Computed values

## monoclinic Ba3PtSr [C2/m]
r2SCAN+rVV10 results
elastic constant C44: 8.0 GPa
elastic constant C55: 1.9 GPa
elastic constant C66: 8.9 GPa
elastic constant C15: 2.9 GPa
elastic constant C25: -1.9 GPa
elastic constant C35: -0.4 GPa

## NaCaSiO3(OH) [P21], Li on Ca's site
r2SCAN with HSE06 band edges results
remark: further charges may be stable
number of unpaired electrons per defect of charge 0: 1
number of unpaired electrons per defect of charge -1: 0.00

## MnRuRhAl [F-43m]
r2SCAN meta-GGA results
n(Mn 3d) per atom summed over filled states: 5.5
mean energy of the filled manganese 3d states measured from the Fermi level: -2.81 eV
n(Ru 4d) per atom summed over filled states: 7.6
mean energy of the filled ruthenium 4d states measured from the Fermi level: -2.43 eV
n(Rh 4d) per atom summed over filled states: 8.4
mean energy of the filled rhodium 4d states measured from the Fermi level: -2.97 eV

## monoclinic Ca2Ga3MgPt2 [Cm]
r2SCAN meta-GGA results
elastic constant C46: 5.5 GPa

## MnCrGeO6 [P42nm], at 300 K
r2SCAN+U results
lattice contribution to the thermal conductivity parallel to a: 23 W/mK
κ_L along b: 23 W/mK
κ_ph ∥ c: 28 W/mK

## TaSi2(0001) on a NbAs2(001) substrate
r2SCAN+rVV10 results
smallest cross-interface atomic separation: 2.50 Å
CPD: 0.329 eV

## monoclinic S5SeY5 [C2/m]
r2SCAN meta-GGA results
plasma energy: 4.22 eV
Fermi velocity v_F (rms): 7.29 ×10⁵ m/s
ρ_0 × λ: 20.9 ×10⁻¹⁶ Ω m²
plasma frequency along the direction where it is lowest: 3.32 eV
highest plasma frequency ω_p in any direction: 4.80 eV
product of bulk resistivity and mean free path (ρ_0λ) along the optimal axis: 17.1 ×10⁻¹⁶ Ω m²

## orthorhombic Cu2S4SbTl [Ama2]
HSE06 hybrid DFT results
net magnetization: 0.00 μB per atom

## an amorphous solid of 9.2% Na2O, 10.9% K2O, 12.3% BaO, 8.1% Al2O3, 2.4% SiO2, 57.2% P2O5 by moles
r2SCAN+rVV10 results
remark: a learned potential made the glass
harmonic c_V at 500 K: 0.850 kJ/(kg K)
harmonic c_V at 600 K: 0.899 kJ/(kg K)

## rhombohedral AgBi2O6Pd [R3]
r2SCAN meta-GGA results
NN Pd–O separation: 2.00 Å
NN Ag–O separation: 2.25 Å
NN Bi–O separation: 2.31 Å

## orthorhombic Hf5Ni2Pt [Ibam]
r2SCAN meta-GGA results
electric field gradient (EFG) V_zz at nickel nuclei: 6.04 ×10²¹ V/m²
η_Q(Ni): 0.43
Ni quadrupolar coupling constant C_Q (absolute value): 23.7 MHz
Ni NQR frequency ν_NQR (highest line): 12.2 MHz

## MgIr2Sn2 [P-3m1], +1.5% biaxial strain in the (11-20) plane, other dimensions held
DFT (PBEsol) results
lowest zone-center optical phonon frequency (negative if imaginary): 69.09 cm^-1

## B20 CrGe [P213]
DFT (PBEsol) results
net magnetization: 0.37 μB per atom

## I-4 Ni3P(110) on I-42d AgAlSe2(101)
r2SCAN+rVV10 results
remark: this method failed a lab check: work of separation
interfacial work of separation: 1.07 J/m2

## monoclinic GeTe2 (germanium ditelluride) [C2/c]
r2SCAN+rVV10 results
n(Ge 4s) per atom summed over filled states: 1.4
mean energy of the filled germanium 4s states measured from the Fermi level: -9.11 eV
n(Ge 4p) per atom summed over filled states: 2.4
n(Te 5s) per atom summed over filled states: 1.8
mean energy of the filled tellurium 5s states measured from the Fermi level: -10.63 eV
n(Te 5p) per atom summed over filled states: 4.2

## Nb3Sn(100) on a Nb4AlC3(0001) substrate
r2SCAN+rVV10 results
interfacial work of separation: 4.13 J/m2
smallest cross-interface atomic separation: 2.44 Å
CPD: -0.60 eV